Simulation summary

- CoSnO₃ (cobalt metastannate) in R3̄, at 300 K: r2SCAN+U heat-carrier mean free path (median) 86 nm, median vg (heat carriers) 3.3 km/s, median τ of heat-carrying phonons 19 ps
- Y2B3C in Pmm2: DFT (r2SCAN) atomic volume 11.3 Å^3/atom
- Al₂AuZr₂(100) slab in P4/mbm, 9.8 Å film: WC (remark: doubtful: it includes the strain energy of another functional's geometry) surface energy σ 2.05 J m⁻²
- CaRuO4 in I41/a, +1% biaxial strain in the (001) plane, other dimensions held: MACE-MPA-0 (machine-learned potential) strain energy per atom 1.306 meV per atom, average in-plane normal stress (+ tensile, − compressive) 1.504 GPa
- Ba4NiSbO8 in Cmmm: r2SCAN+U shear elastic modulus 37.4 GPa, tensile modulus 100 GPa, Poisson's ratio σ 0.34, crystallographic density Dx 6.52 g/cm3, bulk modulus (K) 102 GPa, universal elastic anisotropy index 2.5
- SbO2F in Cc, self-trapped hole: DFT (r2SCAN) polaron self-trapping energy 0.87 eV, height of the level above the top of the valence band 2.10 eV, energy cost of the lattice distortion 1.23 eV, hopping barrier 0.30 eV
- Ba₂BN₂Cl in I4₁32: DFT (r2SCAN) atomic volume 22.2 Å^3/atom
- SnCo₂La₅ in I4/mcm: DFT (r2SCAN) Sn 5s orbital occupancy per atom 1.4, band center ε_5s − EF of occupied Sn states -7.10 eV, Sn 5p orbital occupancy per atom 3.0, band center ε_5p − EF of occupied Sn states -1.70 eV
- Sc₅Si₃ in P6₃/mcm: DFT (r2SCAN) lattice parameter a 7.887 Å, c 5.834 Å; vs measured: a = 7.861, c = 5.812 Å (Mn5Si3 type)
- MoZr₂O₆ in P2₁/c: DFT (r2SCAN) (remark: the magnetic order is undecided) maximum local magnetic moment 1.09 Bohr magnetons, net magnetization 0.21 T, absolute value of the spin polarization at EF 100 %, energy of the lowest non-ferromagnetic order relative to the ferromagnetic state 0.4 meV per magnetic atom
- cubic trimagnesium diarsenide in Ia3̄, Li interstitial defect: hybrid DFT (HSE06) E(0/+) - E_VBM 2.02 eV, E_CBM - E(0/+) 0.03 eV
- V₃PO₇ in R3m, spins up-up-down: DFT (r2SCAN) largest local magnetic moment (spin contribution) 1.463 Bohr magnetons, energy relative to the ferromagnetically initialized solution 62.27 meV per V atom